With r2SCAN with spin–orbit coupling, we obtain for NS$_{3}$Y$_{3}$ [P2$_{1}$/c, #14] a spin splitting ΔE$_{VB}$ of 0.00 meV, a valence-band spin-splitting coefficient α of 0.00 eV Å, a CB spin splitting of 0.00 meV and a linear spin-splitting coefficient of the conduction band of 0.00 eV Å.